DFT results

Calculations on vacancy-ordered double perovskite Rb2TeBr6 (Fm-3m) with rev-vdW-DF2 yield a magnetic moment of 0.00 μB per formula unit. Calculations on W<sub>2</sub>CrFeN<sub>4</sub> (P2<sub>1</sub>/m, no. 11) with DFT (r2SCAN) yield a magnetic moment of 0.00 μB per formula unit.